Calculated properties

RhMgCsCl6 in P312 / PET-OMAD-S (machine-learned potential) / unit cell volume: 261.2 Å³ / number of atoms in the cell: 9 / volume per atom: 29.02 Å³
Ag3CuRb2Fr2Te4 in Cm / r2SCAN+rVV10 / unit cell volume (24 atoms): 836.7 Å³ / volume per atom: 34.86 Å³
Na2N3Cl in R-3m / r2SCAN+rVV10 / unit cell volume (hexagonal axes): 303.8 Å³ / number of atoms in the cell: 18
BaCsAs in P4/nmm / r2SCAN / unit cell volume: 275.0 Å³ / number of formula units Z: 2